Compound	Symmetry	Functional	Result
Co5CuAl4	P4/mmm, No. 123	PBEsol	unit cell volume 111.6 Å³; number of formula units Z 1; volume per atom 11.16 Å³
BaAl2H2	P-3m1, No. 164	HSEsol	unit cell volume 89.01 Å³; number of formula units Z 1
Mg2CoIrSn2	P-4m2, No. 115	MACE-MPA-0 (machine-learned potential)	unit cell volume (6 atoms) 114.7 Å³
Sr2GaTaO6	I4/m, No. 87	SevenNet-l3i5 (machine-learned potential)	unit cell volume 253.4 Å³; number of atoms in the cell 20
Nb6AlBi	Pm-3, No. 200	PBEsol	unit cell volume 143.4 Å³; number of formula units Z 1
ZrRhAl5	P4/mmm, No. 123	PET-OMAD-S (machine-learned potential)	unit cell volume 116.5 Å³; number of formula units Z 1
BaMnO2Se	Cmcm, No. 63	r²SCAN	unit cell volume 413.2 Å³; number of formula units Z 4
Cr2SbTe2	P63/mmc	LDA	unit cell volume 225.0 Å³; number of formula units Z 2; volume per atom 22.50 Å³